First-principles data

Compound	Space group	Functional	Result
Ca₃AsFBr₂	P4/mmm	SevenNet-0 (machine-learned potential)	unit-cell volume (Z = 1) 194.6 Å³; volume per atom 27.80 Å³
Ta₂VP₃	P-6	DFT (PBEsol)	unit-cell volume 99.90 Å³; number of formula units Z 1; volume per atom 16.65 Å³
TiV₂CN₂	I4/mmm	PET-OMat-S (machine-learned potential)	unit-cell volume (12 atoms) 110.6 Å³
RuNi	P4/mmm	DFT (r2SCAN)	unit-cell volume 24.15 Å³; number of formula units Z 1; volume per atom 12.08 Å³
AgCrO₂	P2/m	DFT (PBEsol)	unit-cell volume 46.11 Å³; number of formula units Z 1
V2ReO7	Pa-3	hybrid DFT (HSE06)	unit-cell volume 644.4 Å³; number of formula units Z 4
La₂Pd₆AsP	Pmmn	DFT (r2SCAN)	unit-cell volume 394.4 Å³; number of atoms in the cell 20
SrCa3Sb8	Cm	hybrid DFT (HSE06)	unit-cell volume 720.5 Å³; number of atoms in the cell 24; volume per atom 30.02 Å³
K₂AgVSe₄	Fddd	SevenNet-0 (machine-learned potential)	unit-cell volume (Z = 8) 1952 Å³; volume per atom 30.50 Å³
InAl5P6	C222	GFN1-xTB (tight binding)	unit-cell volume 535.1 Å³; number of atoms in the cell 24
Ac₂TlIn	Pm-3m	r²SCAN+rVV10	unit-cell volume (Z = 4) 547.7 Å³
CdGa₄Bi₄S	R3m	HISS	unit-cell volume (hexagonal axes) 902.3 Å³; number of formula units Z 3